DFT results

formula, symmetry, functional, result
AgIn₅Ga₄, P4/mmm, r2SCAN, interband ε2 (3 eV) 4.9; interband ε2 (5 eV) 1.3
La₂IrGa₃, Cm, r2SCAN, interband ε2 (0.5 eV) 74; interband ε2 (0.75 eV) 54; interband ε2 (1 eV) 43; interband ε2 (1.25 eV) 29; interband ε2 (1.5 eV) 28; interband ε2 (2 eV) 18
YCoAl₂, Cmcm, r2SCAN, rms displacement along one axis at 298 K (Y) 0.083 Å; rms displacement along one axis at 298 K (Co) 0.077 Å; rms displacement along one axis at 298 K (Al) 0.082 Å
CuSc₂(P₂O₇)₂, P2₁/c, r2SCAN, elastic constant (C44) 30.2 GPa; elastic constant (C55) 29.3 GPa; elastic constant (C66) 47.1 GPa; elastic constant (C15) -18.4 GPa; elastic constant (C25) -10.7 GPa; elastic constant (C35) -9.9 GPa
NaAmNb₄O₁₂, I4/mmm, r2SCAN, net moment 0.33 μB/atom
Ir₂VO₇, Pna2₁, r²SCAN+rVV10, computed band gap 0.00 eV
LiGdTe₂, R3̄m, r²SCAN+rVV10, nearest neighbours (Li–Te) 3.04 Å; nearest neighbours (Gd–Te) 3.10 Å
Nb₂O₂(Se₂O₅)(SeO₃)₂, Pc, r²SCAN with HSE06 band edges, p type limit above valence band 1.46 eV; n type limit below conduction band 0.91 eV
SrZn₂In₂, I4/mmm, r2SCAN, quadrupole coupling size (Zn) 6.32 MHz; highest NQR line (Zn) 1.90 MHz; field gradient Vzz (In) 2.58 ×10²¹ V/m²; field gradient's asymmetry (In) 0.00; quadrupole coupling size (In) 48.1 MHz; highest NQR line (In) 8.02 MHz
ordered InAs₀.₇₅P₀.₂₅, Cm, N12, energy of formation -0.16 eV/atom
Mg₄AuSn₂, Cmmm, r2SCAN, unscreened plasma energy of free electrons 5.63 eV; least unscreened plasma energy over polarisations 4.94 eV; lowest plasmon 11.76 eV; plasmonic quality −ε1/ε2 at 633 nm 0.22; sunlight absorbed by an opaque piece 29 %; daylight through a 10 nm film 21 %
InSbSe, Pm, r²SCAN and r²SCAN+rVV10, largest Pockels coefficient 3.70 pm/V; largest n3r 74.2 pm/V; largest n3r over the permittivity along the field 8.85 pm/V